First-principles data

## Co6NiPd (space group Pm, monoclinic), Pm order with 67% unlike pairs
SevenNet-0 (machine-learned potential) results
GH: 65.48 GPa
Young's modulus (Voigt–Reuss–Hill average): 174.6 GPa
highest zone-center phonon frequency of the computed cell: 290.7 cm^-1
ΔE vs. Pmm2 order: -5.362 meV/atom
Poisson's ratio (Voigt–Reuss–Hill average): 0.333
polycrystalline longitudinal sound velocity: 5.257 km s⁻¹

## Li2CdSiS2Se2 (space group C2, monoclinic)
PET-MAD-S 1.6 (machine-learned potential) results
GH: 18.92 GPa
Young's modulus (Voigt–Reuss–Hill average): 49.26 GPa
Poisson's ratio (Voigt–Reuss–Hill average): 0.302
polycrystalline longitudinal sound velocity: 4.341 km s⁻¹
transverse wave speed cT in a polycrystalline solid: 2.312 km s⁻¹
θD from elastic constants: 274.1 K

## Fe3Co4Si (space group I4/mmm)
PET-OMat-S (machine-learned potential) results
GH: 80.40 GPa
Young's modulus (Voigt–Reuss–Hill average): 210.0 GPa
elastic constant C11: 318.4 GPa
elastic constant C12: 58.91 GPa
elastic constant C13: 158.8 GPa
elastic constant C33: 235.7 GPa

## Co4Zn3Sn (space group I4/mmm, tetragonal)
SevenNet-0 (machine-learned potential) results
GH: 46.22 GPa
Young's modulus (Voigt–Reuss–Hill average): 126.5 GPa
elastic constant C11: 260.0 GPa
elastic constant C12: 82.37 GPa
elastic constant C13: 147.0 GPa
elastic constant C33: 176.7 GPa

## Ba4Sb2S (space group I4/mmm, tetragonal)
PET-MAD-S 1.6 (machine-learned potential) results
GH: 13.50 GPa
Young's modulus (Voigt–Reuss–Hill average): 35.37 GPa
elastic constant C11: 82.24 GPa
elastic constant C12: -1.10 GPa
elastic constant C13: 11.07 GPa
elastic constant C33: 72.31 GPa

## Ce2MoO6 (space group I-42m)
PET-OMat-S (machine-learned potential) results
GH: 17.31 GPa
Young's modulus (Voigt–Reuss–Hill average): 48.79 GPa
elastic constant C11: 105.7 GPa
elastic constant C12: 69.76 GPa
elastic constant C13: 79.76 GPa
elastic constant C33: 164.7 GPa

## TaIrCu4 (space group F-43m, cubic)
HSE results
GH: 91.03 GPa
Young's modulus (Voigt–Reuss–Hill average): 240.0 GPa
elastic constant C11: 369.6 GPa
elastic constant C12: 145.0 GPa
elastic constant C44: 79.09 GPa
Poisson's ratio (Voigt–Reuss–Hill average): 0.318

## Ru3GeSi2 (space group P4/mmm)
PET-MAD-S 1.6 (machine-learned potential) results
GH: 121.6 GPa
Young's modulus (Voigt–Reuss–Hill average): 307.8 GPa
elastic constant C11: 435.0 GPa
elastic constant C12: 112.4 GPa
elastic constant C13: 112.5 GPa
elastic constant C33: 420.2 GPa